lutetium copper oxide (Lu3CuO6) in #2 was studied in r²SCAN, where its isochoric heat capacity (50 K) equals 36 J/(mol K), its isochoric heat capacity (100 K) equals 85 J/(mol K), its isochoric heat capacity (200 K) equals 158 J/(mol K), its isochoric heat capacity (298 K) equals 197 J/(mol K), its isochoric heat capacity (600 K) equals 234 J/(mol K) and its isochoric heat capacity (1000 K) equals 244 J/(mol K). Within r²SCAN+U, AgCrO2F2 in P21/m is found to have an isochoric heat capacity (50 K) of 28.2 J/(mol K), an isochoric heat capacity (100 K) of 61.2 J/(mol K), an isochoric heat capacity (200 K) of 102.0 J/(mol K), an isochoric heat capacity (298 K) of 121.8 J/(mol K), an isochoric heat capacity (600 K) of 141.0 J/(mol K) and an isochoric heat capacity (1000 K) of 146.4 J/(mol K). Mg2ZnSb2 in P3m1 was studied in r²SCAN, where its isochoric heat capacity (50 K) equals 51.5 J/(mol K), its isochoric heat capacity (100 K) equals 90.0 J/(mol K), its isochoric heat capacity (200 K) equals 113.5 J/(mol K), its isochoric heat capacity (298 K) equals 119.5 J/(mol K), its isochoric heat capacity (600 K) equals 123.5 J/(mol K) and its isochoric heat capacity (1000 K) equals 124.0 J/(mol K). Within r²SCAN, indium vanadium oxide (InVO4) in #30 is found to have an isochoric heat capacity (50 K) of 15.0 J/(mol K), an isochoric heat capacity (100 K) of 43.2 J/(mol K), an isochoric heat capacity (200 K) of 85.8 J/(mol K), an isochoric heat capacity (298 K) of 110.4 J/(mol K), an isochoric heat capacity (600 K) of 136.8 J/(mol K) and an isochoric heat capacity (1000 K) of 144.6 J/(mol K).